Simulation summary

Calculations on rhombohedral Ag6 F12 Mg1 [R$\bar{3}$, no. 148] with DFT (r2SCAN) yield a V/N of 14 A^3/atom.
With r2SCAN+rVV10, we obtain for triclinic C$_{13}$H$_{10}$Cl$_2$N$_2$PtS [P$\bar{1}$, no. 2] a V/N of 11 A^3/atom.
With DFT (r2SCAN), we obtain for orthorhombic Na1 O4 Si1 Tl1 [Pnma, no. 62] a V/N of 13 A^3/atom.
With rVV10, we obtain for tetragonal Co3 Mn4 Ni1 [I4/mmm, no. 139] a V/N of 12 A^3/atom.
Calculations on monoclinic Ba6 Bi2 Br3 Sb1 [C2/m, no. 12] with DFT (r2SCAN) yield a V/N of 43 A^3/atom.
With DFT (r2SCAN), we obtain for YAu3Al3 [P21/m] a V/N of 19 A^3/atom.
Calculations on tetragonal Ga1 Ir4 La2 Si3 [P$\bar{4}$m2, no. 115] with DFT (r2SCAN) yield a V/N of 18 A^3/atom.
Calculations on orthorhombic Li1 Ni1 Pa2 S5 [Cmc2$_1$, no. 36] with DFT (r2SCAN) yield a V/N of 18 A^3/atom.
Calculations on CaPb2Hf3O9 [Cmmm] with DFT-PBEsol yield a V/N of 14 A^3/atom.
Calculations on monoclinic Au1 In2 Sr8 [C2/m, no. 12] with DFT (r2SCAN) yield a V/N of 40 A^3/atom.
With DFT (r2SCAN), we obtain for Ga7P3As3Sb [Imm2] a V/N of 22 A^3/atom.
With r2SCAN+rVV10, we obtain for rhombohedral C1 Te1 Y2 [R$\bar{3}$m, no. 166] a V/N of 22 A^3/atom.
Calculations on tetragonal Nb1 Si2 Ta1 Y2 [P$\bar{4}$m2, no. 115] with PET-MAD-S 1.6 (machine-learned potential) yield a V/N of 21 A^3/atom.
Calculations on trigonal Pt2 Se10 Sn2 Ta1 [P$\bar{3}$m1, no. 164] with rVV10 yield a V/N of 24 A^3/atom.
With DFT (r2SCAN), we obtain for orthorhombic In1 Li1 S1 Se1 [I2$_1$2$_1$2$_1$, no. 24] a V/N of 24 A^3/atom.
Calculations on orthorhombic Al8 Cu3 La3 [Immm, no. 71] with DFT (r2SCAN) yield a V/N of 20 A^3/atom.